Simulation summary

Task: estimate the r2SCAN result for RhSb/diamond(110).
Answer: interface energy 4.42 J/m²

Task: estimate the r2SCAN result for B1 Ga1 P2 (R3m, no. 160) (biaxially strained by +1.5% in the (10-10) plane).
Answer: lattice constant c 17.88 Å, density 3.654 g/cm³, mean distance to the nearest neighbour 2.085 Å, shortest distance from Ga to its first shell of neighbours 2.262 Å, longest distance from Ga to its first shell of neighbours 2.372 Å and strain normal to the (10-10) plane -0.670 %